NiCo₂ [Fd3̄m]; DFT (PBEsol); cell volume 264.0 Å³; number of atoms in the cell 24
AuInSb₂ [Pmm2]; r2SCAN meta-GGA; cell volume (Z = 1) 97.55 Å³
Heusler Ni₂MnGe; r2SCAN meta-GGA; cell volume (16 atoms) 191.8 Å³
Li₃Cu₂O₄ [C2/m]; MACE-MPA-0 (machine-learned potential); cell volume (Z = 2) 189.3 Å³
CdI2-type hafnium disulfide; r2SCAN+D3(BJ); cell volume 66.54 Å³; number of atoms in the cell 3; volume per atom 22.18 Å³
Ba₂SrUO₆ [Fm3̄m]; r2SCAN meta-GGA; cell volume 708.0 Å³; number of atoms in the cell 40
ordered Ba₀.₅Sr₀.₅TiO₃ [P4/mmm]; DFT (PBEsol); cell volume 121.5 Å³; number of atoms in the cell 10
LaYCN₂O₂ [P3m1]; r2SCAN+rVV10; cell volume (7 atoms) 106.1 Å³